Calculated properties

We ran r²SCAN on Zr4Mo (P-1, #2) and found that its cell volume V is 213.4 Å³, its number of atoms in the cell is 10 and its volume per atom is 21.34 Å³.
We ran LDA on rocksalt ZnSe and found that its cell volume V (Z = 4) is 140.9 Å³.